B2 nickel monoaluminide in No. 221 by GGA-PBEsol => unit-cell volume 23.45 Å³, number of formula units Z 1
CdGeAsP in I212121 by HSE => unit-cell volume (16 atoms) 381.4 Å³
Sc2TaNbO8 in P2 by GGA-PBEsol => unit-cell volume 138.8 Å³, number of atoms in the cell 12
fcc platinum by PET-OMat-S (machine-learned potential) => unit-cell volume (4 atoms) 62.51 Å³
Sc2Co3Sn2 in Cm by PET-OMat-S (machine-learned potential) => unit-cell volume 233.6 Å³, number of atoms in the cell 14
trigonal iron aluminum silicide Fe3Al2Si in No. 164 by SevenNet-l3i5 (machine-learned potential) => unit-cell volume (6 atoms) 67.36 Å³
orthorhombic magnesium zinc oxide MgZnO2 in No. 59 by MACE-MPA-0 (machine-learned potential) => unit-cell volume (16 atoms) 158.6 Å³
delta′-dititanium nitride by PET-MAD-S 1.6 (machine-learned potential) => unit-cell volume (Z = 4) 150.8 Å³
orthorhombic intermetallic Zr2Ni3Al5 in No. 36 by r²SCAN => unit-cell volume (Z = 4) 604.0 Å³
cubic Cs4IF3 in No. 221 by LDA => unit-cell volume (8 atoms) 281.9 Å³
rhombohedral rubidium lithium hydride Rb4LiH5 in No. 166 by r²SCAN => unit-cell volume (hexagonal axes, 30 atoms) 689.3 Å³
trigonal gallium aluminum indium nitride Ga3Al2InN6 in No. 157 by SevenNet-l3i5 (machine-learned potential) => unit-cell volume 143.2 Å³, number of atoms in the cell 12
La2Rh2InSnGe2 in Immm by r²SCAN => unit-cell volume 722.6 Å³, number of atoms in the cell 32
Ba2ZrSnO6 in P4/mmm by MACE-MPA-0 (machine-learned potential) => unit-cell volume 150.5 Å³, number of formula units Z 1
cubic Zn4P6ON12 in No. 217 by r2SCAN+rVV10 => unit-cell volume 512.9 Å³, number of atoms in the cell 46, volume per atom 11.15 Å³
tetragonal intermetallic MgCoGa in No. 107 by GGA-PBEsol => unit-cell volume 84.93 Å³, number of formula units Z 2